At the SevenNet-0 (machine-learned potential) level, YMn2GeSi (I4mm) shows a volume of the unit cell of 162.8 Å³ and a number of formula units Z of 2.
According to r2SCAN, MgMn<sub>6</sub>Sn<sub>6</sub> (P6/mmm, #191) has a volume of the unit cell of 250.6 Å³ and a number of formula units Z of 1.
At the PET-OMat-S (machine-learned potential) level, In6AlN7 (I4/mmm) shows a unit cell volume of 350.4 Å³, a number of atoms in the cell of 28 and a volume per atom of 12.52 Å³.
At the r2SCAN level, SrYO<sub>2</sub> (P2<sub>1</sub>/m, #11) shows a unit-cell volume of 1498 Å³, a number of formula units Z of 20 and a volume per atom of 18.72 Å³.
At the PBEsol level, BaPbTa<sub>2</sub>O<sub>6</sub> (P4/mmm, #123) shows a unit cell volume of 133.7 Å³ and a number of atoms in the cell of 10.
At the r2SCAN+rVV10 level, Hg<sub>3</sub>ZnBeSe<sub>5</sub> (P1, #1) shows a cell volume (Z = 1) of 246.4 Å³.
At the PET-OMat-S (machine-learned potential) level, Ti<sub>3</sub>VSi<sub>4</sub> (Pmmm, #47) shows a unit cell volume of 113.9 Å³ and a number of formula units Z of 1.
At the PET-OMat-S (machine-learned potential) level, yttrium orthoniobate (YNbO<sub>4</sub>) (P2<sub>1</sub>/c, #14) shows a unit-cell volume of 162.4 Å³ and a number of atoms in the cell of 12.
According to r2SCAN, Ba<sub>4</sub>Cu<sub>2</sub>Si<sub>21</sub> (Ama2, #40) has a unit cell volume (Z = 4) of 2212 Å³.
At the GFN1-xTB (tight binding) level, Ga3Al3AsP5 (P1) shows a volume of the conventional unit cell (12 atoms) of 263.8 Å³.
According to PBEsol, cubic BaTiO3 (Pm-3m) has a unit cell volume of 63.14 Å³ and a number of atoms in the cell of 5.
According to r2SCAN+rVV10, In2TeS (Pmn21) has a unit cell volume of 226.6 Å³ and a number of formula units Z of 2.
At the r2SCAN+rVV10 level, LaPSe (Pnma) shows a volume of the conventional unit cell of 288.7 Å³, a number of formula units Z of 4 and a volume per atom of 24.06 Å³.
According to r2SCAN, sodium metaantimonate (NaSbO<sub>3</sub>) (Fddd, #70) has a unit cell volume of 1044 Å³ and a number of atoms in the cell of 80.
At the PET-OMat-S (machine-learned potential) level, Ti<sub>2</sub>NiAl<sub>3</sub> (R-3m, #166) shows a unit cell volume (hexagonal axes, 18 atoms) of 269.4 Å³.
According to SevenNet-0 (machine-learned potential), TiTaW2Mo4 (R-3m) has a unit cell volume (hexagonal axes) of 389.0 Å³ and a number of formula units Z of 3.
According to PBE, Er4Zr5Co2As4 (P4/mbm) has a cell volume V (30 atoms) of 610.2 Å³.
According to r2SCAN, BeZn<sub>2</sub>CdTe<sub>4</sub> (P-42m, #111) has a volume of the unit cell of 228.4 Å³ and a number of formula units Z of 1.
According to r2SCAN, PrNi<sub>2</sub>As<sub>2</sub> (P4/nmm, #129) has a conventional cell volume (Z = 2) of 167.2 Å³.
At the r2SCAN level, SmPtCd (P-62m) shows a conventional cell volume (Z = 3) of 200.4 Å³.
According to PET-OMat-S (machine-learned potential), IrGe2 (Fm-3m) has a cell volume V (Z = 4) of 214.4 Å³ and a volume per atom of 17.87 Å³.
At the r2SCAN level, K<sub>2</sub>MgGeS<sub>4</sub> (I-42m, #121) shows a cell volume V (16 atoms) of 381.9 Å³ and a volume per atom of 23.87 Å³.
According to r2SCAN+rVV10, BiScTe<sub>3</sub> (R3m, #160) has a cell volume V (hexagonal axes) of 484.1 Å³, a number of formula units Z of 3 and a volume per atom of 32.27 Å³.
At the PET-OMAD-S+D3(BJ) (machine-learned potential) level, CH7N7O4 (Pc) shows a unit cell volume (Z = 2) of 336.6 Å³ and a volume per atom of 8.858 Å³.